DFT results

[PBEsol+DMFT] cubic ordered V3Ge0.5Sn0.5 [Pm-3], at a pressure of 6 GPa: electronic heat capacity coefficient γ = 24.240 mJ/(mol K²)